Calculated properties

[LDA] CsCl-type CsAu [Pm-3m, #221]: volume of the unit cell = 66.86 Å³, number of formula units Z = 1, volume per atom = 33.43 Å³
[r2SCAN] LuScO₃ [Pnma, #62]: volume of the unit cell (20 atoms) = 238.0 Å³, volume per atom = 11.90 Å³
[r2SCAN] PtZnAg7 [Imm2]: volume of the unit cell = 299.0 Å³, number of formula units Z = 2
[LDA] ZrRuRhCu [F-43m, #216]: volume of the unit cell (Z = 4) = 228.6 Å³
[PBE] TmNiGa₄ [Cmcm, #63]: volume of the unit cell (Z = 4) = 407.5 Å³
[r2SCAN] Rb2CrHfO4 [P2/m]: volume of the unit cell = 124.7 Å³, number of formula units Z = 1
[r²SCAN+D3(BJ)] H5NCl2 [Imm2]: volume of the unit cell = 216.9 Å³, number of atoms in the cell = 16
[r²SCAN+rVV10] GaAsSiS [P3m1, #156]: volume of the unit cell (Z = 1) = 89.89 Å³
[r2SCAN] MgMnCr4Se8 [F-43m]: volume of the unit cell = 1220 Å³, number of formula units Z = 4, volume per atom = 21.79 Å³
[r2SCAN] Ca₃Al [Pm-3m, #221]: volume of the unit cell (4 atoms) = 127.6 Å³
[r2SCAN] ScRhPtZn [F-43m, #216]: volume of the unit cell (Z = 4) = 244.1 Å³
[LDA] chalcopyrite InGaP₂: volume of the unit cell = 355.1 Å³, number of formula units Z = 4